ordered MgTe0.8S0.2 (I-4m2) / r2SCAN and r2SCAN+rVV10 (remark: signs depend on the cell's orientation) / electrons' part of the Pockels coefficient (r13) 1.29 pm/V / electrons' part of the Pockels coefficient (r51) 1.27 pm/V
Sr2ZnSnO5 (Cmc21) / r2SCAN meta-GGA (remark: signs depend on the cell's orientation) / electrons' part of the Pockels coefficient (r23) -0.18 pm/V / electrons' part of the Pockels coefficient (r33) 0.05 pm/V / electrons' part of the Pockels coefficient (r13) 0.14 pm/V / electrons' part of the Pockels coefficient (r42) -0.20 pm/V / electrons' part of the Pockels coefficient (r51) 0.15 pm/V
wurtzite-derived zinc titanium nitride / r2SCAN meta-GGA (remark: signs depend on the cell's orientation) / electrons' part of the Pockels coefficient (r33) 3.04 pm/V / electrons' part of the Pockels coefficient (r23) -2.01 pm/V / electrons' part of the Pockels coefficient (r42) -1.88 pm/V / electrons' part of the Pockels coefficient (r51) -1.64 pm/V / electrons' part of the Pockels coefficient (r13) -1.71 pm/V
LaZn2PN4 (I-42m) / r2SCAN meta-GGA (remark: signs depend on the cell's orientation) / electrons' part of the Pockels coefficient (r63) 0.88 pm/V / electrons' part of the Pockels coefficient (r41) 0.96 pm/V
Bi2MgSnO6 (R3) / r2SCAN meta-GGA (remark: signs depend on the cell's orientation) / electrons' part of the Pockels coefficient (r51) 1.18 pm/V / electrons' part of the Pockels coefficient (r13) 1.12 pm/V / electrons' part of the Pockels coefficient (r33) 0.52 pm/V / electrons' part of the Pockels coefficient (r22) 0.59 pm/V / electrons' part of the Pockels coefficient (r11) 0.22 pm/V / electrons' part of the Pockels coefficient (r41) 0.00 pm/V
La4Zr3O12 (P1) / r2SCAN meta-GGA (remark: signs depend on the cell's orientation) / electrons' part of the Pockels coefficient (r11) 0.31 pm/V / electrons' part of the Pockels coefficient (r13) -0.13 pm/V / electrons' part of the Pockels coefficient (r23) 0.00 pm/V / electrons' part of the Pockels coefficient (r21) 0.11 pm/V / electrons' part of the Pockels coefficient (r12) 0.08 pm/V / electrons' part of the Pockels coefficient (r31) -0.02 pm/V
Cd4TeSeS2 (I-42m) / r2SCAN and r2SCAN+rVV10 (remark: signs depend on the cell's orientation) / electrons' part of the Pockels coefficient (r41) -2.60 pm/V / electrons' part of the Pockels coefficient (r63) -2.59 pm/V
InSnF3 (Cm) / r2SCAN and r2SCAN+rVV10 (remark: signs depend on the cell's orientation) / electrons' part of the Pockels coefficient (r42) 1.61 pm/V / electrons' part of the Pockels coefficient (r62) -2.21 pm/V / electrons' part of the Pockels coefficient (r11) 0.16 pm/V / electrons' part of the Pockels coefficient (r23) 1.56 pm/V / electrons' part of the Pockels coefficient (r13) 0.37 pm/V / electrons' part of the Pockels coefficient (r31) -1.18 pm/V
ordered Mg0.25Zn0.75Se (P-43m) / r2SCAN meta-GGA (remark: signs depend on the cell's orientation) / electrons' part of the Pockels coefficient (r41) -1.87 pm/V
AlPSe4 (P-42c) / r2SCAN and r2SCAN+rVV10 (remark: signs depend on the cell's orientation) / electrons' part of the Pockels coefficient (r41) -3.86 pm/V / electrons' part of the Pockels coefficient (r63) -3.94 pm/V
BaSr3Bi2O (I4mm) / r2SCAN and r2SCAN+rVV10 (remark: signs depend on the cell's orientation) / electrons' part of the Pockels coefficient (r13) -0.93 pm/V / electrons' part of the Pockels coefficient (r33) 0.99 pm/V / electrons' part of the Pockels coefficient (r51) -1.02 pm/V
Mg3CdTe4 (P-4m2) / r2SCAN and r2SCAN+rVV10 (remark: signs depend on the cell's orientation) / electrons' part of the Pockels coefficient (r51) 2.43 pm/V / electrons' part of the Pockels coefficient (r13) 2.40 pm/V